When Zn(IO3)2 in #4 (calculated at 300 K) is calculated with r²SCAN, the wavenumber below which modes carry 50% of the heat in a polycrystal with 100 nm grains is 44 1/cm and the wavenumber below which modes carry 90% of the heat in a polycrystal with 100 nm grains is 136 1/cm. When mawsonite Cu6Fe2SnS8 is calculated with r²SCAN, the Pugh's ratio B/G is 2.36, the longitudinal wave speed c_L is 5.03 km/s, the transverse speed of sound is 2.62 km/s, the v_m is 2.93 km/s, the Θ_D is 333 K and the minimum phonon thermal conductivity is 0.83 W m-1 K-1. We ran r2SCAN + SOC on electrons in the conduction band of triclinic Mg2V2O7 (remark: The electrons are so heavy that they may hop rather than move in bands, which the calculation assumes) and found that its thermopower at 900 K for a doping level of 1e+18 cm⁻³ is -831 μV K⁻¹, its thermopower at 900 K for a doping level of 1e+19 cm⁻³ is -632 μV K⁻¹, its thermopower at 900 K for a doping level of 1e+20 cm⁻³ is -434 μV K⁻¹ and its thermopower at 900 K for a doping level of 1e+21 cm⁻³ is -236 μV K⁻¹. We ran r2SCAN+rVV10 shifted to the HSE06 gap on olivine-type Ca2SiSe4 and found that its n (E ∥ a, λ = 589 nm) is 2.29, its refractive index n along [010] at λ = 589 nm is 2.28 and its RI at 589 nm (along c) is 2.34. When La2PdAl in #123 is calculated with r²SCAN (remark: doubtful: it relaxed to a cell whose proportions differ from the given one's by over 8%), the formation energy from the elements is -0.52 eV/atom. When Mg4Al3Os(HPO4)4(PO4)4·8H2O in #1 is calculated with HSE, the theoretical band gap is 2.54 eV. When Tl4ICl3 in #65 is calculated with r2SCAN+rVV10, the mean Tl Bader volume is 32.6 Å^3, the mean I Bader volume is 47.3 Å^3 and the mean Cl Bader volume is 33.1 Å^3. We ran r2SCAN+U on AlIr2V3O12 in #44 and found that its total magnetic moment per atom is 0.00 μB per atom.